First-principles data

DFT (PBEsol) run on SrCaPtAl(11-20) surface (R3m), 8.6 Å film finished: surface energy = 0.77 J/m2
DFT (PBEsol) run on LiGaSi (F-43m), (110) surface, 22.6 Å film finished: surface energy = 0.92 J/m2